Simulation summary

* HfSiO4 (I4_1/amd), boron substituting for silicon paired with lanthanum substituting for hafnium: HSE06 binding energy (positive if they attract) (B_Si(+1) + La_Hf(-1) → B_Si–La_Hf(0)) 1.58 eV, binding energy (positive if they attract) (B_Si(0) + La_Hf(-1) → B_Si–La_Hf(-1)) 0.61 eV, binding energy (positive if they attract) (B_Si(-1) + La_Hf(-1) → B_Si–La_Hf(-2)) -0.08 eV